Calculated properties

Calculations on Cu3VTe3S (R3m) (at 600 K) with r2SCAN yield a 50% thermal conductivity accumulation frequency at 100 nm grain size of 41 cm^-1 and a 90% thermal conductivity accumulation frequency at 100 nm grain size of 72 cm^-1.

Calculations on InGa2F9 (P321) (at 600 K) with r2SCAN yield a 50% thermal conductivity accumulation frequency at 100 nm grain size of 62 cm^-1 and a 90% thermal conductivity accumulation frequency at 100 nm grain size of 300 cm^-1.

With r2SCAN, we obtain for Al<sub>2</sub>GeS (I-42d) (calculated at 600 K) a 50% thermal conductivity accumulation frequency at 100 nm grain size of 76 cm^-1 and a 90% thermal conductivity accumulation frequency at 100 nm grain size of 175 cm^-1.

With r2SCAN, we obtain for Cu2Al2TeS3 (C2) (at 300 K) a 50% thermal conductivity accumulation frequency at 100 nm grain size of 46 cm^-1 and a 90% thermal conductivity accumulation frequency at 100 nm grain size of 104 cm^-1.

With r2SCAN, we obtain for Ca<sub>4</sub>Al<sub>6</sub>O<sub>12</sub>S (I-43m) (calculated at 600 K) a 50% thermal conductivity accumulation frequency at 100 nm grain size of 93 cm^-1 and a 90% thermal conductivity accumulation frequency at 100 nm grain size of 412 cm^-1.

With r2SCAN+rVV10, we obtain for Cu2WSe4 (I-42m) (at 300 K) a 50% thermal conductivity accumulation frequency at 100 nm grain size of 46 cm^-1 and a 90% thermal conductivity accumulation frequency at 100 nm grain size of 100 cm^-1.

Calculations on β-strontium carbodiimide (calculated at 300 K) with r2SCAN yield a 50% thermal conductivity accumulation frequency at 100 nm grain size of 82 cm^-1 and a 90% thermal conductivity accumulation frequency at 100 nm grain size of 156 cm^-1.

Calculations on NiTiF6 (R-3) (at 600 K) with r2SCAN+U yield a 50% thermal conductivity accumulation frequency at 100 nm grain size of 80 cm^-1 and a 90% thermal conductivity accumulation frequency at 100 nm grain size of 302 cm^-1.

With r2SCAN+U, we obtain for LaUO<sub>2</sub>Cl<sub>2</sub> (P4mm) (calculated at 600 K) a 50% thermal conductivity accumulation frequency at 100 nm grain size of 74 cm^-1 and a 90% thermal conductivity accumulation frequency at 100 nm grain size of 368 cm^-1.

Calculations on double perovskite Sr<sub>2</sub>InNbO<sub>6</sub> (P2<sub>1</sub>/c) (calculated at 600 K) with r2SCAN yield a 50% thermal conductivity accumulation frequency at 100 nm grain size of 73 cm^-1 and a 90% thermal conductivity accumulation frequency at 100 nm grain size of 329 cm^-1.

Calculations on 10H-carborundum (P3m1) (calculated at 600 K) with r2SCAN yield a 50% thermal conductivity accumulation frequency at 100 nm grain size of 292 cm^-1 and a 90% thermal conductivity accumulation frequency at 100 nm grain size of 479 cm^-1.

With r2SCAN+U, we obtain for Ba2NiIrO6 (Fm-3m) (at 300 K) a 50% thermal conductivity accumulation frequency at 100 nm grain size of 80 cm^-1 and a 90% thermal conductivity accumulation frequency at 100 nm grain size of 175 cm^-1.

Calculations on Ga<sub>2</sub>AlVO<sub>6</sub> (C2/c) (calculated at 600 K) with r2SCAN+U yield a 50% thermal conductivity accumulation frequency at 100 nm grain size of 97 cm^-1 and a 90% thermal conductivity accumulation frequency at 100 nm grain size of 275 cm^-1.

With r2SCAN, we obtain for Gd<sub>5</sub>Ru<sub>2</sub>O<sub>12</sub> (C2/m) (calculated at 600 K) a 50% thermal conductivity accumulation frequency at 100 nm grain size of 74 cm^-1 and a 90% thermal conductivity accumulation frequency at 100 nm grain size of 273 cm^-1.

Calculations on MgAs<sub>2</sub>O<sub>6</sub> (P-31m) (calculated at 300 K) with r2SCAN yield a 50% thermal conductivity accumulation frequency at 100 nm grain size of 142 cm^-1 and a 90% thermal conductivity accumulation frequency at 100 nm grain size of 372 cm^-1.

With r2SCAN+U+rVV10, we obtain for low-temperature chromium(III) iodide (calculated at 300 K) a 50% thermal conductivity accumulation frequency at 100 nm grain size of 40 cm^-1 and a 90% thermal conductivity accumulation frequency at 100 nm grain size of 88 cm^-1.

Calculations on MnMo<sub>2</sub>O<sub>8</sub> (P-1) (calculated at 300 K) with r2SCAN+U+rVV10 yield a 50% thermal conductivity accumulation frequency at 100 nm grain size of 75 cm^-1 and a 90% thermal conductivity accumulation frequency at 100 nm grain size of 274 cm^-1.

With r2SCAN, we obtain for NiZr<sub>2</sub>S<sub>4</sub> (Cm) (calculated at 600 K) a 50% thermal conductivity accumulation frequency at 100 nm grain size of 66 cm^-1 and a 90% thermal conductivity accumulation frequency at 100 nm grain size of 125 cm^-1.

With r2SCAN, we obtain for Mn<sub>2</sub>CoGa (Imm2) (calculated at 600 K) a 50% thermal conductivity accumulation frequency at 100 nm grain size of 123 cm^-1 and a 90% thermal conductivity accumulation frequency at 100 nm grain size of 208 cm^-1.

With r2SCAN, we obtain for Cu<sub>2</sub>BS<sub>3</sub> (Cc) (calculated at 600 K) a 50% thermal conductivity accumulation frequency at 100 nm grain size of 60 cm^-1 and a 90% thermal conductivity accumulation frequency at 100 nm grain size of 88 cm^-1.

Calculations on Ba2CaP2 (P21/c) (at 300 K) with r2SCAN+rVV10 yield a 50% thermal conductivity accumulation frequency at 100 nm grain size of 37 cm^-1 and a 90% thermal conductivity accumulation frequency at 100 nm grain size of 194 cm^-1.

Calculations on Sr2BiIn3O8 (R3m) (at 600 K) with r2SCAN yield a 50% thermal conductivity accumulation frequency at 100 nm grain size of 44 cm^-1 and a 90% thermal conductivity accumulation frequency at 100 nm grain size of 157 cm^-1.

With r2SCAN+U, we obtain for MnOF (P4<sub>1</sub>2<sub>1</sub>2) (calculated at 600 K) a 50% thermal conductivity accumulation frequency at 100 nm grain size of 113 cm^-1 and a 90% thermal conductivity accumulation frequency at 100 nm grain size of 260 cm^-1.

With r2SCAN, we obtain for La<sub>3</sub>LuBeS<sub>7</sub> (P6<sub>3</sub>) (calculated at 300 K) a 50% thermal conductivity accumulation frequency at 100 nm grain size of 41 cm^-1 and a 90% thermal conductivity accumulation frequency at 100 nm grain size of 141 cm^-1.